Crystal	Space group	Functional	Energy above the ground-state hull [meV atom⁻¹]	Cohesive energy of the solid [eV atom⁻¹]	Density of states at the Fermi energy [per eV per atom]	Unenhanced Sommerfeld coefficient γ [mJ/(mol K²)]	ρ [g/cm^3]	Formation energy E$_f$ calculated with spin–orbit coupling (SOC) [eV atom⁻¹]
tetragonal PtLa$_5$Te$_4$	I4/mmm, #139	r²SCAN+rVV10	45	5.41	0.75	17.6	7.13	-1.668
monoclinic PtY$_4$Te$_2$S	P2/m, #10	r²SCAN+rVV10	40	5.64	0.49	9.36	6.66	-1.686